First-principles data

PbSnO2 (I-4m2); r2SCAN+rVV10; cell volume V (Z = 8) 592.3 Å³; volume per atom 18.51 Å³
iodine dioxide (P21/c); r2SCAN+rVV10; unit cell volume (24 atoms) 379.9 Å³; volume per atom 15.83 Å³
CASN (Cc); r2SCAN0; unit cell volume 276.7 Å³; number of formula units Z 4; volume per atom 11.53 Å³
gallium germanium telluride (C2/m); r2SCAN+rVV10+SOC; volume of the conventional unit cell 332.3 Å³; number of formula units Z 4; volume per atom 27.69 Å³
Pb4S3F2 (R-3m); r2SCAN+rVV10; conventional cell volume (hexagonal axes, 27 atoms) 642.1 Å³; volume per atom 23.78 Å³
Sr16UW7O40 (P1); r2SCANh; volume of the unit cell (Z = 1) 898.6 Å³
NaGaSnO4 (I-4); DFT (PBEsol); unit-cell volume (14 atoms) 224.1 Å³; volume per atom 16.01 Å³
Ba23Pt11Au2O36 (Pm); r2SCAN meta-GGA; volume of the unit cell 1279 Å³; number of atoms in the cell 72
VAu7 (Fm-3m); DFT (PBEsol); cell volume V (32 atoms) 537.8 Å³
VRuNi (P-6m2); HISS; unit cell volume (Z = 1) 36.34 Å³
AuAt (C2/m); r2SCAN+rVV10; conventional cell volume (8 atoms) 288.6 Å³
MnFe2Ni3 (P4/mmm); MEAM (force field); unit cell volume (6 atoms) 69.38 Å³